Calculated properties

orthorhombic Ca2AgAuAs2 (Pmmn)
functional: PBEsol
cell volume V (Z = 2): 261.2 Å³
volume per atom: 21.77 Å³

orthorhombic Mg2TiO4 (Pbam)
functional: PET-MAD-S 1.6 (machine-learned potential)
unit-cell volume (14 atoms): 142.5 Å³

trigonal ZrS2 (P-3m1)
functional: PBE+D3(BJ)
volume of the unit cell (Z = 1): 65.36 Å³
volume per atom: 21.79 Å³

orthorhombic ZrTaRu (Cmcm)
functional: r2SCAN
unit-cell volume (Z = 4): 211.2 Å³

tetragonal HfRuRh2In2 (P4mm)
functional: PBEsol
volume of the unit cell (6 atoms): 98.22 Å³

monoclinic Sr3UO6 (P2_1/c)
functional: r2SCANh
volume of the unit cell: 321.0 Å³
number of atoms in the cell: 20
volume per atom: 16.05 Å³

monoclinic Cs4Sn4Br5Cl7 (Pm)
functional: PBEsol
unit cell volume (20 atoms): 661.1 Å³
volume per atom: 33.06 Å³

GaVS4 (Cmcm)
functional: PBEsol
cell volume (Z = 4): 484.9 Å³

tetragonal AgAuHgSiS4 (I-4)
functional: PET-OMAD-S (machine-learned potential)
unit cell volume: 345.1 Å³
number of formula units Z: 2

YAP (YAlO3)
functional: vdW-DF2
volume of the conventional unit cell (Z = 4): 217.4 Å³

monoclinic PtPd3Ag2 (P2_1/m)
functional: PET-OMat-S (machine-learned potential)
conventional cell volume (12 atoms): 192.8 Å³
volume per atom: 16.06 Å³

cubic ScVCrSn (F-43m)
functional: r2SCAN+rVV10
unit cell volume: 286.7 Å³
number of atoms in the cell: 16
volume per atom: 17.92 Å³

Al
functional: PET-MAD-S 1.6 (machine-learned potential)
volume of the conventional unit cell: 63.72 Å³
number of atoms in the cell: 4

orthorhombic ZnSbTe (Pmn2_1)
functional: N12
unit cell volume (Z = 2): 152.6 Å³
volume per atom: 25.43 Å³

SnGeSi6 (R3m)
functional: r2SCAN
unit cell volume (hexagonal axes): 527.9 Å³
number of atoms in the cell: 24

tetragonal MoIr3Pt4 (I4/mmm)
functional: PBEsol
cell volume V (Z = 2): 234.3 Å³
volume per atom: 14.64 Å³

BiAlO3 (Pnma)
functional: SevenNet-l3i5 (machine-learned potential)
unit cell volume (Z = 4): 221.9 Å³
volume per atom: 11.10 Å³

tetragonal ZnBeSe2 (I-42d)
functional: PBEsol
unit-cell volume: 310.3 Å³
number of formula units Z: 4

hexagonal NiO (P6_3/mmc)
functional: r2SCAN+rVV10
conventional cell volume (Z = 2): 36.04 Å³

tetragonal Hf2MoRu (P4/mmm)
functional: vdW-DF2
cell volume (Z = 1): 74.98 Å³
volume per atom: 18.75 Å³

orthorhombic CrRuO5 (Imm2)
functional: r2SCAN+rVV10
cell volume (14 atoms): 154.6 Å³

cubic W3Ru (Pm-3n)
functional: HSE06
unit cell volume (Z = 2): 122.5 Å³

monoclinic Sr2NpHfO6 (C2/m)
functional: r2SCAN+U
unit cell volume (Z = 2): 297.2 Å³
volume per atom: 14.86 Å³

trigonal ordered Sn0.25Si0.75C (P3m1)
functional: PET-OMat-S (machine-learned potential)
unit cell volume (8 atoms): 95.22 Å³
volume per atom: 11.90 Å³

orthorhombic CaB2O4 (Ama2)
functional: r2SCAN
unit cell volume: 252.3 Å³
number of formula units Z: 4

orthorhombic AcTh2Ru3 (Pmmn)
functional: r2SCAN
cell volume V (Z = 4): 559.0 Å³
volume per atom: 23.29 Å³

tetragonal Ag2WTe4 (I-42m)
functional: BEEF-vdW
unit-cell volume: 481.1 Å³
number of atoms in the cell: 14

rhombohedral MnFe2Al (R-3m)
functional: SevenNet-l3i5+D3(BJ) (machine-learned potential)
conventional cell volume (hexagonal axes, 12 atoms): 133.5 Å³

hexagonal SrV3In5 (P6/mmm)
functional: r2SCAN
conventional cell volume: 207.0 Å³
number of atoms in the cell: 9

tetragonal HfV2Ga4 (I4/mmm)
functional: PET-OMAD-S (machine-learned potential)
unit-cell volume (14 atoms): 208.4 Å³

tetragonal Hf3Si (I4/mmm)
functional: PET-OMAD-S (machine-learned potential)
volume of the conventional unit cell: 152.4 Å³
number of formula units Z: 2

cubic Ba2SrMg (F-43m)
functional: rev-vdW-DF2
unit cell volume (16 atoms): 724.1 Å³